Simulation summary

## Sr2Ir4InSb3 (space group P-4m2)
r²SCAN results
reflectivity at 450 nm: 43 %
reflectivity at 550 nm: 50 %
reflectivity at 633 nm: 53 %
reflectivity at 650 nm: 54 %

## TiNbMn2 (space group Fm-3m)
r²SCAN results
reflectivity at 450 nm: 60 %
reflectivity at 550 nm: 59 %
reflectivity at 633 nm: 55 %
reflectivity at 650 nm: 54 %

## Ti6ZnSn (space group P-6m2)
r²SCAN results
reflectivity at 450 nm: 52 %
reflectivity at 550 nm: 55 %
reflectivity at 633 nm: 58 %
reflectivity at 650 nm: 57 %

## Nb2GaB (space group P63/mmc)
r²SCAN results
reflectivity at 450 nm: 47 %
reflectivity at 550 nm: 45 %
reflectivity at 633 nm: 47 %
reflectivity at 650 nm: 47 %

## ZrTiGa (space group P4/nmm)
r²SCAN results
reflectivity at 450 nm: 47 %
reflectivity at 550 nm: 48 %
reflectivity at 633 nm: 50 %
reflectivity at 650 nm: 50 %

## Y4Ni2Ag5 (space group P2/m)
r²SCAN results
reflectivity at 450 nm: 50 %
reflectivity at 550 nm: 57 %
reflectivity at 633 nm: 59 %
reflectivity at 650 nm: 60 %

## NbNi4Rh (space group F-43m)
r²SCAN results
reflectivity at 450 nm: 63 %
reflectivity at 550 nm: 64 %
reflectivity at 633 nm: 65 %
reflectivity at 650 nm: 66 %

## LuMn6Ge6 (space group P6/mmm)
r²SCAN results
reflectivity at 450 nm: 46 %
reflectivity at 550 nm: 49 %
reflectivity at 633 nm: 55 %
reflectivity at 650 nm: 54 %

## Mg6GaAl (space group Amm2)
r²SCAN results
reflectivity at 450 nm: 88 %
reflectivity at 550 nm: 87 %
reflectivity at 633 nm: 87 %
reflectivity at 650 nm: 87 %

## HfZrRuRh (space group F-43m)
r²SCAN results
reflectivity at 450 nm: 39 %
reflectivity at 550 nm: 41 %
reflectivity at 633 nm: 48 %
reflectivity at 650 nm: 49 %

## ZrRu2RhB (space group P4/mmm)
r²SCAN results
reflectivity at 450 nm: 56 %
reflectivity at 550 nm: 48 %
reflectivity at 633 nm: 47 %
reflectivity at 650 nm: 46 %

## NbWB (space group Cmcm)
r²SCAN results
reflectivity at 450 nm: 49 %
reflectivity at 550 nm: 54 %
reflectivity at 633 nm: 54 %
reflectivity at 650 nm: 55 %

## NbPd4Zn5 (space group P4/mmm)
r²SCAN results
reflectivity at 450 nm: 48 %
reflectivity at 550 nm: 58 %
reflectivity at 633 nm: 63 %
reflectivity at 650 nm: 63 %

## ScMgRh4 (space group F-43m)
r²SCAN results
reflectivity at 450 nm: 66 %
reflectivity at 550 nm: 71 %
reflectivity at 633 nm: 72 %
reflectivity at 650 nm: 71 %

## Sc8P3Se4 (space group C2/m)
r²SCAN results
reflectivity at 450 nm: 30 %
reflectivity at 550 nm: 30 %
reflectivity at 633 nm: 27 %
reflectivity at 650 nm: 29 %

## Cu4Au3Ga2 (space group C2/m)
r²SCAN results
reflectivity at 450 nm: 56 %
reflectivity at 550 nm: 66 %
reflectivity at 633 nm: 72 %
reflectivity at 650 nm: 74 %

## Ta5Cr4Rh (space group P4/mmm)
r²SCAN results
reflectivity at 450 nm: 55 %
reflectivity at 550 nm: 56 %
reflectivity at 633 nm: 54 %
reflectivity at 650 nm: 54 %

## Sc3Ir2In (space group P4/mmm)
r²SCAN results
reflectivity at 450 nm: 41 %
reflectivity at 550 nm: 47 %
reflectivity at 633 nm: 55 %
reflectivity at 650 nm: 56 %

## Ba2Pt3Ga5 (space group Ibam)
r²SCAN results
reflectivity at 450 nm: 45 %
reflectivity at 550 nm: 54 %
reflectivity at 633 nm: 59 %
reflectivity at 650 nm: 60 %

## Ba4YZn5 (space group P4/mmm)
r²SCAN results
reflectivity at 450 nm: 61 %
reflectivity at 550 nm: 51 %
reflectivity at 633 nm: 55 %
reflectivity at 650 nm: 55 %

## Ag2Zn (space group P-62m)
r²SCAN results
reflectivity at 450 nm: 78 %
reflectivity at 550 nm: 79 %
reflectivity at 633 nm: 75 %
reflectivity at 650 nm: 75 %

## Ba5Al5Sb (space group P-6m2)
r²SCAN results
reflectivity at 450 nm: 48 %
reflectivity at 550 nm: 47 %
reflectivity at 633 nm: 49 %
reflectivity at 650 nm: 49 %

## Ca3Pt3Tl2Pb (space group Amm2)
r²SCAN results
reflectivity at 450 nm: 49 %
reflectivity at 550 nm: 60 %
reflectivity at 633 nm: 61 %
reflectivity at 650 nm: 61 %

## Ba3Cu (space group P4/mmm)
r²SCAN results
reflectivity at 450 nm: 44 %
reflectivity at 550 nm: 49 %
reflectivity at 633 nm: 53 %
reflectivity at 650 nm: 53 %

## NiCu2Zn6 (space group P-3m1)
r²SCAN results
reflectivity at 450 nm: 65 %
reflectivity at 550 nm: 62 %
reflectivity at 633 nm: 56 %
reflectivity at 650 nm: 57 %

## SrCa2Cu2 (space group Cmc21)
r2SCAN+rVV10 results
reflectivity at 450 nm: 58 %
reflectivity at 550 nm: 67 %
reflectivity at 633 nm: 72 %
reflectivity at 650 nm: 72 %

## ZrAlSb2 (space group Amm2)
r²SCAN results
reflectivity at 450 nm: 51 %
reflectivity at 550 nm: 49 %
reflectivity at 633 nm: 48 %
reflectivity at 650 nm: 48 %

## SrMgRh2Ge2 (space group P4mm)
r²SCAN results
reflectivity at 450 nm: 48 %
reflectivity at 550 nm: 48 %
reflectivity at 633 nm: 49 %
reflectivity at 650 nm: 49 %

## Mg5InBi4 (space group C2/m)
r2SCAN+rVV10 results
reflectivity at 450 nm: 54 %
reflectivity at 550 nm: 54 %
reflectivity at 633 nm: 53 %
reflectivity at 650 nm: 52 %

## Ta2Co2RuIrZn2 (space group P-4m2)
r²SCAN results
reflectivity at 450 nm: 48 %
reflectivity at 550 nm: 49 %
reflectivity at 633 nm: 49 %
reflectivity at 650 nm: 49 %

## Pd2AuSn2 (space group P-3m1)
r²SCAN results
reflectivity at 450 nm: 63 %
reflectivity at 550 nm: 65 %
reflectivity at 633 nm: 64 %
reflectivity at 650 nm: 65 %

## Ag3Zn2Al6 (space group R-3m)
r²SCAN results
reflectivity at 450 nm: 81 %
reflectivity at 550 nm: 81 %
reflectivity at 633 nm: 83 %
reflectivity at 650 nm: 84 %